Calculated properties

## Sr4Pt2Pd in R-3m
DFT-PBEsol results
unit cell volume (hexagonal axes): 572.8 Å³
number of formula units Z: 3
volume per atom: 27.27 Å³

## MoTiHfS6 in R3, rhombohedral
rVV10 results
unit cell volume (hexagonal axes, 27 atoms): 546.7 Å³

## GeSi5 in P-3m1, trigonal
GFN1-xTB (tight binding) results
unit cell volume: 268.4 Å³
number of formula units Z: 2

## Sr2RhSe3F in P21/c
DFT-r2SCAN results
unit cell volume (28 atoms): 679.6 Å³

## half-Heusler MgLiP in F-43m, cubic
DFT (LDA) results
unit cell volume (12 atoms): 206.4 Å³
volume per atom: 17.20 Å³

## Sn2GaPd8 in P4/mmm, tetragonal
DFT-r2SCAN results
unit cell volume (Z = 1): 177.5 Å³

## In2Pd4Ti3ZrSb2 in C2, monoclinic
DFT-r2SCAN results
unit cell volume: 482.3 Å³
number of formula units Z: 2

## Zr2La2O5SeS in Cmcm, orthorhombic
DFT-r2SCAN results
unit cell volume: 810.5 Å³
number of formula units Z: 4